First-principles data

At the SevenNet-0 (machine-learned potential) level, CuPbF6 in P-31c, no. 163 shows a unit cell volume of 238.7 Å³ and a number of formula units Z of 2.
According to DFT (r2SCAN), Ca2Al5F19 in C2/m, no. 12 has a unit cell volume (104 atoms) of 1254 Å³.
According to DFT (r2SCAN), LaCu4Ga6 in P-6m2, no. 187 has a unit cell volume (11 atoms) of 176.0 Å³ and a volume per atom of 16.00 Å³.
According to DFT (PBEsol), rock-salt scandium phosphide in Fm-3m, no. 225 has a unit cell volume of 144.7 Å³ and a number of atoms in the cell of 8.